Calculated properties

r2SCAN0 predicts that Zn2MoO7Se (P2_1, no. 4) has a unit cell volume (Z = 2) of 302.3 Å³. r2SCANh gives β-gallium sesquioxide a unit cell volume of 208.2 Å³, a number of atoms in the cell of 20 and a volume per atom of 10.41 Å³. r²SCAN predicts that ZrHfAs (I4/mmm, no. 139) has a unit cell volume of 233.6 Å³ and a number of formula units Z of 4. BEEF-vdW gives PrB6 (praseodymium hexaboride) (Pm-3m, no. 221) a volume of the conventional unit cell (Z = 1) of 71.19 Å³. MACE-MPA-0 (machine-learned potential) gives H4SnNCl3 (R3) a volume of the unit cell (hexagonal axes, 27 atoms) of 542.1 Å³. r²SCAN gives Ni4Pr8O17 (C2, no. 5) a cell volume V of 738.9 Å³ and a number of formula units Z of 2. r²SCAN predicts that MgSiO3 post-perovskite (Cmcm) has a cell volume of 162.4 Å³ and a number of atoms in the cell of 20. r²SCAN predicts that ordered GeSe0.4Te0.6 (R-3m, no. 166) has a unit-cell volume (hexagonal axes, 30 atoms) of 742.4 Å³ and a volume per atom of 24.75 Å³.